Compound & Space group & System & Functional & Remark & Result & experimental value \\
\hline
SrPdTeO6 & No. 149 & - & AMSET without the carriers' screening of phonons (r2SCAN's bands fitted to HSE06's, with spin-orbit coupling) & - & mobility of electrons at 600 K by AMSET 1 cm²/(V s); peak power factor with electrons at 600 K by AMSET 2.5 μW/(cm K²); Seebeck coefficient with 10¹⁹ electrons per cm³ at 600 K by AMSET -548 μV/K; peak figure of merit with electrons at 600 K for an assumed lattice 0.14; mobility of electrons at 600 K by AMSET along the second-best axis 1 cm²/(V s); rate at which polar phonons scatter electrons in the pure crystal at 600 K 675.2 per ps & - \\
HfGeSe4 & No. 36 & - & r2SCAN+rVV10 & - & mean Bader basin volume (Hf) 13.0 Å³; mean Bader basin volume (Ge) 17.4 Å³; mean Bader basin volume (Se) 28.9 Å³ & - \\
LaNiAs (lanthanum nickel arsenide) & No. 109 & - & r²SCAN & - & wavelength (dip in reflectance) 410 nm; reflectance (dip in reflectance) 33 % & - \\
Ag2ZnBr4 (silver zinc bromide) & No. 111 & - & PET-OMat-S+D3(BJ) (machine-learned potential) & - & volume 29.1 Å³/atom & - \\
K3Ce3HfS8 (potassium cerium hafnium sulfide) & No. 166 & - & r2SCAN+rVV10 & - & energy above hull 23 meV/atom; cohesive energy 5.20 eV/atom; density 3.77 g/cm³; formation energy with spin-orbit coupling -2.066 eV/atom & - \\
KZrS2 (potassium zirconium sulfide) & No. 166 & - & r²SCAN & - & reflectance (450 nm) 25 %; reflectance (550 nm) 13 %; reflectance (633 nm) 9 %; reflectance (650 nm) 8 % & - \\
Mg3Co2P2 (magnesium cobalt phosphide) & No. 63 & - & r²SCAN & - & interband ε2 (0.5 eV) 22; interband ε2 (0.75 eV) 26; interband ε2 (1 eV) 21; interband ε2 (1.25 eV) 15; interband ε2 (1.5 eV) 17; interband ε2 (2 eV) 12 & - \\
WRu3 intermetallic & No. 221 & - & r²SCAN & - & unscreened plasma energy of free electrons 7.60 eV; lowest plasmon 10.35 eV; plasmonic quality −ε1/ε2 at 633 nm 0.19; sunlight absorbed by an opaque piece 28 %; daylight through a 10 nm film 9 %; mean interband ε2 from 800 to 2500 nm 55 & - \\
Ga2RuOS2 & No. 1 & - & r2SCAN+rVV10 & - & density 4.96 g/cm³; energy above competing phases 181 meV/atom; cohesive energy 4.54 eV/atom; states at Fermi level 0.18 per eV per atom & - \\
AgGaP2Se6 & No. 163 & O on the Se site, defect formation energy minimized over growth conditions & r2SCAN+rVV10 with HSE06 band edges & - & formation energy with Fermi level in mid gap 0.96 eV & - \\
B2 ZrRu & - & - & r²SCAN & - & rms displacement along one axis at 0 K (Zr) 0.034 Å; rms displacement along one axis at 0 K (Ru) 0.033 Å & - \\
BiInSn2Te5 & Cmc21 & - & r2SCAN shifted to the HSE06 gap + spin-orbit coupling & - & refractive index at 589 nm (along a) 4.37; refractive index at 589 nm (along b) 4.53; refractive index at 589 nm (along c) 4.19 & - \\
Ti3Al & Pm-3n & - & r²SCAN & - & energy of formation -0.23 eV/atom & Ti3Al (P63/mmc): formation enthalpy -23.5 kcal/mol (298 K) \\
CdSbP & No. 5 & - & MACE-MPA-0 (machine-learned potential) & - & lowest optical phonon at the zone centre (negative if imaginary) 36.30 cm⁻¹ & - \\
Ta2PtSe2S4 & No. 12 & - & r2SCAN+rVV10 & - & elastic constant (C44) 20.8 GPa; elastic constant (C55) 13.3 GPa; elastic constant (C66) 11.5 GPa; elastic constant (C15) 6.3 GPa; elastic constant (C25) -0.4 GPa; elastic constant (C35) 8.2 GPa & - \\
CsK2VCl6 (cesium potassium vanadium chloride) & No. 146 & - & r2SCAN+U+rVV10 & - & volume 32.0 Å³/atom & - \\
Hf4ZrFe5 & P4/mmm & - & GGA-PBEsol & - & volume 15.0 Å³/atom & - \\
Co7In intermetallic & No. 225 & - & PBEsol+SOC & doubtful & density of states within about 0.2 eV of the Fermi level 1.636 states/eV per atom & - \\
CsCuZrSe3 (cesium copper zirconium selenide) & No. 63 & - & r2SCAN + spin-orbit coupling & The undoped crystal's own electrons and holes change the coefficient by 10 μV/K or more up to 10¹⁹ per cm³ at 600 K and up to 10¹⁹ at 900 K, and the second set's often at heavier doping and lower temperature too. Those values hang on the gap, and on giving electrons and holes the same relaxation time. r2SCAN usually makes a gap too narrow. HSE06 gives these bands a gap of 0.95 eV & undoped conductivity over relaxation time (a, 300 K) 0.00081 ×10¹⁸ per Ω m s; undoped conductivity over relaxation time (a, 600 K) 0.24 ×10¹⁸ per Ω m s; undoped conductivity over relaxation time (a, 900 K) 1.9 ×10¹⁸ per Ω m s; undoped conductivity over relaxation time (b, 300 K) 2.6e-05 ×10¹⁸ per Ω m s; undoped conductivity over relaxation time (b, 600 K) 0.0042 ×10¹⁸ per Ω m s; undoped conductivity over relaxation time (b, 900 K) 0.023 ×10¹⁸ per Ω m s & - \\
Ra3TcO6 (radium technetium oxide) & No. 12 & - & r²SCAN & - & energy above hull 0.0 meV/atom; cohesive energy 5.15 eV/atom; density 8.09 g/cm³; formation energy with spin-orbit coupling -2.381 eV/atom & - \\
Ag5Cu2Au intermetallic & No. 25 & - & MACE-MPA-0 (machine-learned potential) & - & transverse speed of sound in a polycrystal 1.615 km/s; elastic Debye temperature 212.6 K & - \\
CaV2O6 & C2/m & - & PBE+D3 & of the electrons alone, at long wavelengths & refractive index 2.02; birefringence 0.293 & - \\
RhSb2 & P21/c & - & r²SCAN & - & rms displacement at 298 K (Rh, a) 0.064 Å; rms displacement at 298 K (Rh, b) 0.061 Å; rms displacement at 298 K (Rh, c) 0.063 Å; rms displacement at 298 K (Sb, a) 0.070 Å; rms displacement at 298 K (Sb, b) 0.067 Å; rms displacement at 298 K (Sb, c) 0.070 Å & - \\
LaNiAgAl5 & Imm2 & - & r²SCAN & - & shear modulus 58.0 GPa; Young's modulus 145 GPa; Poisson ratio 0.25; density 5.02 g/cm³; hydrostatic bulk modulus 95.9 GPa; universal anisotropy index 0.14 & - \\
Ag2ZnI4 (silver zinc iodide) & No. 31 & - & r2SCAN+rVV10 and r2SCAN & - & elastic constant (C44) 5.9 GPa; elastic constant (C55) 5.7 GPa; elastic constant (C66) 5.2 GPa & - \\
Co2MnSi(110) (Fm-3m)/AlInN2(100) (Pmc2_1) [wurtzite (11-20)] interface & - & - & r2SCAN+rVV10 & - & shortest distance across 1.79 Å; interface dipole 0.955 eV & - \\
WMo3Se6Te2 & Cm & P substituting for Se (site 6 of 6), 1 in 12 & r2SCAN+D3(BJ) & - & lattice constant a 27.04 Å; lattice constant b 3.367 Å; lattice constant c 5.813 Å; mean distance from the doped site to its 3 nearest neighbours 2.395 Å; change in volume per atom -0.959 % & - \\
Ag5In2 intermetallic & No. 66 & - & r²SCAN & - & interband ε2 (3 eV) 4.2; interband ε2 (5 eV) 3.4 & - \\
ordered In0.5Ga0.5As & No. 31 & - & r²SCAN & without LO-TO splitting & top optical phonon 251 cm-1 & - \\
amorphous HfO2 & - & interstitial Pt, mean over sites & HSE & this method failed its lab check; a learned potential made the glass & effective correlation energy U (charge +3) -0.07 eV; effective correlation energy U (charge +2) 1.75 eV; effective correlation energy U (charge +1) -0.63 eV; effective correlation energy U (charge 0) 2.35 eV & - \\
rutile GeO2 & - & n-type conduction & PBEsol on HSE06 bands & - & drift mobility at 300 K (a) 360 cm²/(V s); drift mobility at 300 K (c) 500 cm²/(V s) & - \\
Ca5Ir3S12 (calcium iridium sulfide) & No. 189 & -0.8% axial strain in the [1-100] direction & r²SCAN & - & density of states within about 0.4 eV of the Fermi level 0.641 states/eV per atom; energy relative to the unstrained cell 0.082 meV/atom; uniaxial stress, positive in tension -0.218 GPa & - \\